Computed values

NbWFe4 (space group F-43m, No. 216) | r2SCAN | CIELAB lightness: 82 | CIE a*: -1 | CIE 1976 b* coordinate: 2 | CIELAB chroma: 2
Ba2RhIrN2 (space group Pmmm, No. 47) | r2SCAN | CIELAB lightness: 69 | CIE a*: 4 | CIE 1976 b* coordinate: 5 | CIELAB chroma: 7
ZrIn2 (space group I41/amd, No. 141) | r2SCAN | CIELAB lightness: 79 | CIE a*: 0.00 | CIE 1976 b* coordinate: 0.00 | CIELAB chroma: 0.00
Ti6TaIn (space group R-3m) | r2SCAN | CIELAB lightness: 75 | CIE a*: 2 | CIE 1976 b* coordinate: 1 | CIELAB chroma: 3
WPt6Cu (space group P4/mmm) | r2SCAN | CIELAB lightness: 87 | CIE a*: 0.00 | CIE 1976 b* coordinate: 4 | CIELAB chroma: 4
Sc3ZnAl3Ge2 (space group P-62m, No. 189) | r2SCAN | CIELAB lightness: 80 | CIE a*: -2 | CIE 1976 b* coordinate: 5 | CIELAB chroma: 5
RhCuAl2 (space group Cmme, No. 67) | r2SCAN | CIELAB lightness: 78 | CIE a*: 0.00 | CIE 1976 b* coordinate: 4 | CIELAB chroma: 4
HoAsS (space group Pnma) | r2SCAN | CIELAB lightness: 73 | CIE a*: 0.00 | CIE 1976 b* coordinate: 12 | CIELAB chroma: 12